Calculated properties

crystal; space group; functional; remark; result
TaIr12In3B2; R3m; r²SCAN; with spin-orbit coupling; signed distance to the hull of all other phases (positive above) 34 meV atom⁻¹
CdSe2TeZn2; Cc; r²SCAN+rVV10; -; signed distance to the hull of all other phases (positive above) 33 meV atom⁻¹
Mg2O4Ta; P1; r²SCAN; -; signed distance to the hull of all other phases (positive above) 85 meV atom⁻¹
Pb4Zr3TiO12; R3m; HSE; with spin-orbit coupling; signed distance to the hull of all other phases (positive above) 55 meV atom⁻¹
Ni3O16Zn10; Pmn21; r²SCAN+U; -; signed distance to the hull of all other phases (positive above) 93 meV atom⁻¹
Cr2GeTe3; P21/m; r²SCAN+rVV10; -; "signed distance to the hull of all other phases (positive above) 31 meV atom⁻¹; DOS at E_F 0.25 per eV per atom"
FeMn2V3; P-3m1; r²SCAN; -; "signed distance to the hull of all other phases (positive above) 5 meV atom⁻¹; DOS at E_F 0.51 per eV per atom"
Bi31Ca16O64Sb; Cm; r²SCAN+rVV10; with spin-orbit coupling; signed distance to the hull of all other phases (positive above) 43 meV atom⁻¹
Cs2In2O3; Pnc2; r²SCAN+rVV10; -; signed distance to the hull of all other phases (positive above) 26 meV atom⁻¹
AuGaMg; F-43m; r²SCAN; -; "signed distance to the hull of all other phases (positive above) 21 meV atom⁻¹; DOS at E_F 0.37 per eV per atom"
Zr4AlN2; Cmcm; r²SCAN; -; signed distance to the hull of all other phases (positive above) 78 meV atom⁻¹
CaN2O2Zr2; Cmc21; rev-vdW-DF2; -; signed distance to the hull of all other phases (positive above) 7 meV atom⁻¹
Zr5Cd4PbB8; P-6m2; r²SCAN; -; "signed distance to the hull of all other phases (positive above) 47 meV atom⁻¹; DOS at E_F 0.26 per eV per atom"
CoN5Ti2Y2; P-1; r²SCAN; -; "signed distance to the hull of all other phases (positive above) 40 meV atom⁻¹; DOS at E_F 0.08 per eV per atom"
Co4GaMoTaZn; P4/mmm; r²SCAN; -; "signed distance to the hull of all other phases (positive above) 34 meV atom⁻¹; DOS at E_F 0.20 per eV per atom"